Compound, Space group, Case, Functional, Remark, Result, measured
RuBrCl3, #12, -, HSE06 hybrid DFT, -, calculated smallest direct gap 1.98 eV, -
Hf2AsP, R3m, "neutral Hf vacancy (site 2 of 2), 52-atom cell", DFT (PBEsol), -, DOS near EF (about ±0.4 eV) 0.259 states/eV per atom, -
scheelite-type PWO (1 0 1), #88, -, r2SCAN meta-GGA, -, surface ionisation energy 6.24 eV, -
tin(II) sulfide (SnS), #38, -, r2SCAN+rVV10, -, plasma frequency 1.20 eV; Fermi velocity vF (rms) 5.84 ×10⁵ m/s; resistivity–mean free path product (ρλ) 204 ×10⁻¹⁶ Ω m²; minimum plasma frequency 1.16 eV; maximum plasma frequency 1.28 eV; ρλ along the most favorable axis 199 ×10⁻¹⁶ Ω m², -
BaCu2SnSe4, Ama2, -, HSE06 hybrid DFT, -, calculated smallest direct gap 1.57 eV, band gap 1.72 eV (orthorhombic)
AgGeTeS, #8, -, r2SCAN+rVV10, -, volume per atom 24.9 Å³ per atom, -
Sc2CoAl8, P4/mmm, -, r2SCAN meta-GGA, -, ε2^inter(0.5 eV) 30; ε2^inter(0.75 eV) 24; ε2^inter(1 eV) 28; ε2^inter(1.25 eV) 31; ε2^inter(1.5 eV) 23; ε2^inter(2 eV) 26, -
Zn5PtMg6, #10, -, r2SCAN meta-GGA, -, Fermi-level DOS projected onto Pt 5d orbitals (per eV per Pt atom) 0.13; Fermi-level DOS projected onto Zn 3d orbitals (per eV per Zn atom) 0.004, -
MoInS2, #194, -, r2SCAN+rVV10, -, density of states at the Fermi level 0.39 per eV per atom, -
MnPo2O6, P21/c, -, r2SCAN+U, -, volume per atom 13.9 Å³ per atom, -
ThCr2Si2-type Co2PrP2, -, -, r2SCAN meta-GGA, -, Vzz at the Co nucleus -1.94 ×10²¹ V/m²; EFG asymmetry (Co) 0.00; magnitude of the Co quadrupole coupling constant 19.7 MHz; position of the highest-frequency peak in the cobalt NQR spectrum 4.23 MHz; Vzz at the P nucleus 3.48 ×10²¹ V/m²; EFG asymmetry (P) 0.00, -
Ca2Al, C2/m, -, r2SCAN meta-GGA, -, ΔEf -0.17 eV per atom, -
"Co–Zr–B glass (68 at.% Co, 19 at.% Zr and 13 at.% B)", -, -, r2SCAN meta-GGA, a learned potential made the glass, dens. 7.998 g cm⁻³; formation energy E_f -0.087 eV per atom, -
Mo4TbNa5O16, #88, -, r2SCAN meta-GGA, 4f levels left out, calculated smallest direct gap 4.30 eV, -
ZnCuPdSc, #216, -, r2SCAN meta-GGA, -, "CIELAB lightness L* 71; a* coordinate in CIELAB color space 34; CIELAB b* (+ yellow, − blue) 9; CIELAB chroma C* 35", -
ordered AlAs0.5Sb0.5, #122, -, DFT-LDA, doubtful, me* 0.33 m₀, -
Be2AgKF6, #15, -, r2SCAN shifted to the HSE06 gap, -, direct absorption edge (α = 1 μm⁻¹) 5.98 eV; calculated E_onset − Eg 0.86 eV; direct absorption edge (α = 10 μm⁻¹) 8.36 eV; direct-transition absorption coefficient α(589 nm) 0.00 per μm; theoretical maximum power conversion efficiency of a 0.5 μm thick solar cell from direct absorption 0.0 %, -
MnFe8Pd2Ni, Pmm2, +2.4% uniaxial strain along [001], HSE06 hybrid DFT, -, net magnetization 2.46 μB per atom, -
Ce8CN3Cl4, #166, -, r2SCAN meta-GGA, -, Ce 5d PDOS per atom integrated over occupied states 1.9; occupied Ce 5d band centre relative to EF -2.58 eV; Ce 4f PDOS per atom integrated over occupied states 1.2; occupied Ce 4f band centre relative to EF -0.53 eV; C 2p PDOS per atom integrated over occupied states 3.0; occupied C 2p band centre relative to EF -2.19 eV, -
LiBF4, P3121, -, r2SCAN meta-GGA, -, powder d_eff 0.05 pm/V; max. d_SHG (all polarizations parallel) 0.07 pm/V; Miller δ 0.155 pm/V, -
TaFeB4, P6/mmm, -, r2SCAN meta-GGA, -, "CIELAB lightness L* 77; a* coordinate in CIELAB color space 2; CIELAB b* (+ yellow, − blue) -4; CIELAB chroma C* 4", -
AgMnLaSi2, #119, -, r2SCAN meta-GGA, -, (ρλ)_max (worst transport axis) 25.2 ×10⁻¹⁶ Ω m²; spin polarization P of the electric current 46 %, -
RbSr(CO3)F, P-6m2, electrons, HSE06+SOC, -, peak relaxation-time-normalized power factor at 300 K 3.2 ×10¹⁰ W/(m K² s); peak relaxation-time-normalized power factor at 600 K 8.8 ×10¹⁰ W/(m K² s); peak relaxation-time-normalized power factor at 900 K 16 ×10¹⁰ W/(m K² s), -
zinc sulphate (ZnSO4), #216, -, r2SCAN meta-GGA, -, Bader partial charge averaged over Zn sites 1.54 e; Bader partial charge averaged over S sites 4.20 e; Bader partial charge averaged over O sites -1.43 e, -